First-principles data

sodium germanide (NaGe) [#63]
functional: PBEsol
smallest principal value of the phonon-limited resistivity tensor at room temperature: 11.86 μΩ-cm
ratio of the largest to the smallest principal resistivity: 3.19
Ziman resistivity ρ_e-ph at T = 77 K: 3.75 μΩ-cm
phonon-limited temperature coefficient of resistivity α (300 K): 0.35 % per K
Drude scattering time τ at room temperature: 15.6 fs
DFT-PBEsol intraband plasma frequency: 3.90 eV

Pt3Hg [#123]
functional: PBEsol
smallest principal value of the phonon-limited resistivity tensor at room temperature: 13.70 μΩ-cm
ratio of the largest to the smallest principal resistivity: 1.87
Ziman resistivity ρ_e-ph at T = 77 K: 3.31 μΩ-cm
phonon-limited temperature coefficient of resistivity α (300 K): 0.35 % per K
Drude scattering time τ at room temperature: 8.8 fs
DFT-PBEsol intraband plasma frequency: 5.85 eV

YAl2C2 [P-3m1]
functional: PBEsol
smallest principal value of the phonon-limited resistivity tensor at room temperature: 8.30 μΩ-cm
ratio of the largest to the smallest principal resistivity: 17.41
Ziman resistivity ρ_e-ph at T = 77 K: 1.05 μΩ-cm
phonon-limited temperature coefficient of resistivity α (300 K): 0.441 % per K
Drude scattering time τ at room temperature: 16.8 fs
DFT-PBEsol intraband plasma frequency: 4.91 eV

SnAs3 [#166]
functional: r²SCAN
smallest principal value of the phonon-limited resistivity tensor at room temperature: 20.86 μΩ-cm

HfTiN [#65]
functional: PBEsol
smallest principal value of the phonon-limited resistivity tensor at room temperature: 14.95 μΩ-cm
ratio of the largest to the smallest principal resistivity: 3.01
Ziman resistivity ρ_e-ph at T = 77 K: 2.67 μΩ-cm
phonon-limited temperature coefficient of resistivity α (300 K): 0.42 % per K
Drude scattering time τ at room temperature: 12.8 fs
DFT-PBEsol intraband plasma frequency: 3.78 eV

Ta2BSe2 [#164]
functional: PBEsol
smallest principal value of the phonon-limited resistivity tensor at room temperature: 38.98 μΩ-cm
ratio of the largest to the smallest principal resistivity: 10.28
Ziman resistivity ρ_e-ph at T = 77 K: 9.09 μΩ-cm
phonon-limited temperature coefficient of resistivity α (300 K): 0.38 % per K
Drude scattering time τ at room temperature: 6.7 fs
DFT-PBEsol intraband plasma frequency: 3.61 eV

Heusler LiNi2Ge [#225]
functional: PBEsol
smallest principal value of the phonon-limited resistivity tensor at room temperature: 8.72 μΩ-cm
ratio of the largest to the smallest principal resistivity: 1.00
Ziman resistivity ρ_e-ph at T = 77 K: 1.44 μΩ-cm
phonon-limited temperature coefficient of resistivity α (300 K): 0.36 % per K
Drude scattering time τ at room temperature: 13.2 fs
DFT-PBEsol intraband plasma frequency: 6.51 eV

RbAgCd4As2 [#166]
functional: PBEsol
smallest principal value of the phonon-limited resistivity tensor at room temperature: 8.01 μΩ-cm
ratio of the largest to the smallest principal resistivity: 76.61
Ziman resistivity ρ_e-ph at T = 77 K: 2.56 μΩ-cm
phonon-limited temperature coefficient of resistivity α (300 K): 0.34 % per K
Drude scattering time τ at room temperature: 29.1 fs
DFT-PBEsol intraband plasma frequency: 3.75 eV

LiAg2Al5 [#166]
functional: r²SCAN
smallest principal value of the phonon-limited resistivity tensor at room temperature: 7.91 μΩ-cm
ratio of the largest to the smallest principal resistivity: 1.67
ρ_ph(77 K) from Ziman's formula with r2SCAN: 1.04 μΩ-cm
phonon-limited temperature coefficient of resistivity α (r2SCAN, 300 K): 0.39 % per K
τ_Drude (300 K, r2SCAN): 12.7 fs
unscreened plasma frequency ω_p from the r²SCAN functional: 6.50 eV

AlB2-type BaGa2 [#191]
functional: PBEsol
smallest principal value of the phonon-limited resistivity tensor at room temperature: 96.76 μΩ-cm
ratio of the largest to the smallest principal resistivity: 2.20
Ziman resistivity ρ_e-ph at T = 77 K: 24.46 μΩ-cm
phonon-limited temperature coefficient of resistivity α (300 K): 0.345 % per K
Drude scattering time τ at room temperature: 5.4 fs
DFT-PBEsol intraband plasma frequency: 2.77 eV

LiScB2C2 [#187]
functional: PBEsol
smallest principal value of the phonon-limited resistivity tensor at room temperature: 8.49 μΩ-cm
ratio of the largest to the smallest principal resistivity: 2.05
Ziman resistivity ρ_e-ph at T = 77 K: 0.20 μΩ-cm
phonon-limited temperature coefficient of resistivity α (300 K): 0.58 % per K
Drude scattering time τ at room temperature: 24.2 fs
DFT-PBEsol intraband plasma frequency: 4.45 eV

rock-salt ScSe [Fm-3m]
functional: PBEsol
smallest principal value of the phonon-limited resistivity tensor at room temperature: 42.89 μΩ-cm
ratio of the largest to the smallest principal resistivity: 1.00
Ziman resistivity ρ_e-ph at T = 77 K: 8.44 μΩ-cm
phonon-limited temperature coefficient of resistivity α (300 K): 0.348 % per K
Drude scattering time τ at room temperature: 3.1 fs
DFT-PBEsol intraband plasma frequency: 6.11 eV

Ti4C [#166]
functional: PBEsol
smallest principal value of the phonon-limited resistivity tensor at room temperature: 36.46 μΩ-cm
ratio of the largest to the smallest principal resistivity: 2.04
Ziman resistivity ρ_e-ph at T = 77 K: 6.15 μΩ-cm
phonon-limited temperature coefficient of resistivity α (300 K): 0.38 % per K
Drude scattering time τ at room temperature: 9.7 fs
DFT-PBEsol intraband plasma frequency: 3.38 eV

La2SiI [#194]
functional: r²SCAN
smallest principal value of the phonon-limited resistivity tensor at room temperature: 29.62 μΩ-cm
ratio of the largest to the smallest principal resistivity: 12.73
ρ_ph(77 K) from Ziman's formula with r2SCAN: 7.93 μΩ-cm
phonon-limited temperature coefficient of resistivity α (r2SCAN, 300 K): 0.35 % per K
τ_Drude (300 K, r2SCAN): 13.6 fs
unscreened plasma frequency ω_p from the r²SCAN functional: 2.90 eV

AlB2-type ThAl2
functional: PBEsol
smallest principal value of the phonon-limited resistivity tensor at room temperature: 15.22 μΩ-cm
ratio of the largest to the smallest principal resistivity: 1.31
Ziman resistivity ρ_e-ph at T = 77 K: 2.54 μΩ-cm
phonon-limited temperature coefficient of resistivity α (300 K): 0.376 % per K
Drude scattering time τ at room temperature: 50.1 fs
DFT-PBEsol intraband plasma frequency: 2.43 eV

Sc3Ir3SiP2 [#189]
functional: PBEsol
smallest principal value of the phonon-limited resistivity tensor at room temperature: 16.90 μΩ-cm
ratio of the largest to the smallest principal resistivity: 6.15
Ziman resistivity ρ_e-ph at T = 77 K: 5.95 μΩ-cm
phonon-limited temperature coefficient of resistivity α (300 K): 0.37 % per K
Drude scattering time τ at room temperature: 10.9 fs
DFT-PBEsol intraband plasma frequency: 3.42 eV

PtTl [#194]
functional: r²SCAN
smallest principal value of the phonon-limited resistivity tensor at room temperature: 5.61 μΩ-cm
ratio of the largest to the smallest principal resistivity: 1.82
ρ_ph(77 K) from Ziman's formula with r2SCAN: 1.41 μΩ-cm
phonon-limited temperature coefficient of resistivity α (r2SCAN, 300 K): 0.342 % per K
τ_Drude (300 K, r2SCAN): 20.1 fs
unscreened plasma frequency ω_p from the r²SCAN functional: 6.08 eV

NaPdH [P-6m2]
functional: PBEsol
smallest principal value of the phonon-limited resistivity tensor at room temperature: 8.11 μΩ-cm
ratio of the largest to the smallest principal resistivity: 1.15
Ziman resistivity ρ_e-ph at T = 77 K: 1.75 μΩ-cm
phonon-limited temperature coefficient of resistivity α (300 K): 0.39 % per K
Drude scattering time τ at room temperature: 17.7 fs
DFT-PBEsol intraband plasma frequency: 5.58 eV

Zr2N [I41/amd]
functional: PBEsol
smallest principal value of the phonon-limited resistivity tensor at room temperature: 34.83 μΩ-cm
ratio of the largest to the smallest principal resistivity: 1.03
Ziman resistivity ρ_e-ph at T = 77 K: 4.46 μΩ-cm
phonon-limited temperature coefficient of resistivity α (300 K): 0.40 % per K
Drude scattering time τ at room temperature: 13.4 fs
DFT-PBEsol intraband plasma frequency: 3.21 eV

RbAuZn2 [R-3m]
functional: PBEsol
smallest principal value of the phonon-limited resistivity tensor at room temperature: 11.13 μΩ-cm
ratio of the largest to the smallest principal resistivity: 11.61
Ziman resistivity ρ_e-ph at T = 77 K: 3.59 μΩ-cm
phonon-limited temperature coefficient of resistivity α (300 K): 0.34 % per K
Drude scattering time τ at room temperature: 10.6 fs
DFT-PBEsol intraband plasma frequency: 5.37 eV

Li2Pt2B [#55]
functional: PBEsol
smallest principal value of the phonon-limited resistivity tensor at room temperature: 10.59 μΩ-cm
ratio of the largest to the smallest principal resistivity: 1.37
Ziman resistivity ρ_e-ph at T = 77 K: 1.60 μΩ-cm
phonon-limited temperature coefficient of resistivity α (300 K): 0.403 % per K
Drude scattering time τ at room temperature: 20.4 fs
DFT-PBEsol intraband plasma frequency: 4.32 eV

Rb2Au2Cd [#71]
functional: PBEsol
smallest principal value of the phonon-limited resistivity tensor at room temperature: 10.21 μΩ-cm
ratio of the largest to the smallest principal resistivity: 4.61
Ziman resistivity ρ_e-ph at T = 77 K: 3.53 μΩ-cm
phonon-limited temperature coefficient of resistivity α (300 K): 0.34 % per K
Drude scattering time τ at room temperature: 14.1 fs
DFT-PBEsol intraband plasma frequency: 4.78 eV

phi-AgIn2 [#140]
functional: r²SCAN
smallest principal value of the phonon-limited resistivity tensor at room temperature: 12.69 μΩ-cm

Sc2OsPt [Fm-3m]
functional: PBEsol
smallest principal value of the phonon-limited resistivity tensor at room temperature: 4.83 μΩ-cm
ratio of the largest to the smallest principal resistivity: 1.00
Ziman resistivity ρ_e-ph at T = 77 K: 0.74 μΩ-cm
phonon-limited temperature coefficient of resistivity α (300 K): 0.37 % per K
Drude scattering time τ at room temperature: 78.3 fs
DFT-PBEsol intraband plasma frequency: 3.59 eV

PdBi [#194]
functional: PBEsol
smallest principal value of the phonon-limited resistivity tensor at room temperature: 10.47 μΩ-cm
ratio of the largest to the smallest principal resistivity: 1.29
Ziman resistivity ρ_e-ph at T = 77 K: 2.46 μΩ-cm
phonon-limited temperature coefficient of resistivity α (300 K): 0.34 % per K
Drude scattering time τ at room temperature: 8.8 fs
DFT-PBEsol intraband plasma frequency: 7.02 eV

rock-salt yttrium bismuthide
functional: PBEsol
smallest principal value of the phonon-limited resistivity tensor at room temperature: 20.35 μΩ-cm
ratio of the largest to the smallest principal resistivity: 1.00
Ziman resistivity ρ_e-ph at T = 77 K: 3.66 μΩ-cm
phonon-limited temperature coefficient of resistivity α (300 K): 0.35 % per K
Drude scattering time τ at room temperature: 34.0 fs
DFT-PBEsol intraband plasma frequency: 2.66 eV

PaRhGa2 [#63]
functional: PBEsol
smallest principal value of the phonon-limited resistivity tensor at room temperature: 34.05 μΩ-cm
ratio of the largest to the smallest principal resistivity: 2.50
Ziman resistivity ρ_e-ph at T = 77 K: 9.45 μΩ-cm
phonon-limited temperature coefficient of resistivity α (300 K): 0.35 % per K
Drude scattering time τ at room temperature: 28.4 fs
DFT-PBEsol intraband plasma frequency: 1.84 eV

B33 HfPt [Cmcm]
functional: r²SCAN
smallest principal value of the phonon-limited resistivity tensor at room temperature: 13.91 μΩ-cm

BaPd2Sn [#194]
functional: PBEsol
smallest principal value of the phonon-limited resistivity tensor at room temperature: 11.26 μΩ-cm
ratio of the largest to the smallest principal resistivity: 13.28
Ziman resistivity ρ_e-ph at T = 77 K: 3.53 μΩ-cm
phonon-limited temperature coefficient of resistivity α (300 K): 0.34 % per K
Drude scattering time τ at room temperature: 10.2 fs
DFT-PBEsol intraband plasma frequency: 5.44 eV

Y2GaSn3 [#38]
functional: r²SCAN
smallest principal value of the phonon-limited resistivity tensor at room temperature: 20.68 μΩ-cm
ratio of the largest to the smallest principal resistivity: 2.15
ρ_ph(77 K) from Ziman's formula with r2SCAN: 5.35 μΩ-cm
phonon-limited temperature coefficient of resistivity α (r2SCAN, 300 K): 0.346 % per K
τ_Drude (300 K, r2SCAN): 6.3 fs
unscreened plasma frequency ω_p from the r²SCAN functional: 5.41 eV

LaNiPO [P4/nmm]
functional: r²SCAN
smallest principal value of the phonon-limited resistivity tensor at room temperature: 39.42 μΩ-cm

Ba3Al2Si2 [#71]
functional: r²SCAN
smallest principal value of the phonon-limited resistivity tensor at room temperature: 42.58 μΩ-cm
ratio of the largest to the smallest principal resistivity: 22.83
ρ_ph(77 K) from Ziman's formula with r2SCAN: 14.64 μΩ-cm
phonon-limited temperature coefficient of resistivity α (r2SCAN, 300 K): 0.362 % per K
τ_Drude (300 K, r2SCAN): 12.3 fs
unscreened plasma frequency ω_p from the r²SCAN functional: 2.13 eV